DFT results

r2SCAN, with independent particles gives Al2Ti7O15 [C2/m, no. 12] a k_film(365 nm) of 0.15 and a n (film, λ = 365 nm) of 2.41.
r2SCAN, with independent particles gives NiSiTe [Pbca, no. 61] a k_film(365 nm) of 3.31 and a n (film, λ = 365 nm) of 2.73.
r2SCAN+rVV10 with the gap of HSE06, with independent particles gives half-Heusler HfCoBi a k_film(365 nm) of 2.84 and a n (film, λ = 365 nm) of 4.31.
r2SCAN+rVV10, with independent particles predicts that SnTe3 [P4/mmm] has a k_film(365 nm) of 3.24 and a n (film, λ = 365 nm) of 0.69.